At the r2SCAN meta-GGA level, Ta4GeC2Sb (P-6m2) shows an absorption of a small sphere in water (400 to 700 nm) of 13 μm²/μm³ and an absorption of a small sphere in water (700 to 1350 nm) of 4.3 μm²/μm³.

According to r2SCAN meta-GGA, IrRh (C2/m, monoclinic) has an absorption of a small sphere in water (400 to 700 nm) of 6.3 μm²/μm³ and an absorption of a small sphere in water (700 to 1350 nm) of 1.6 μm²/μm³.

At the r2SCAN meta-GGA level, ZnMo₄GeC₂ (P6̄m2, hexagonal) shows an absorption of a small sphere in water (400 to 700 nm) of 12 μm²/μm³ and an absorption of a small sphere in water (700 to 1350 nm) of 4.3 μm²/μm³.

According to r2SCAN meta-GGA, AuPt₂Sr₃ (Cmmm, orthorhombic) has an absorption of a small sphere in water (400 to 700 nm) of 22 μm²/μm³ and an absorption of a small sphere in water (700 to 1350 nm) of 7.7 μm²/μm³.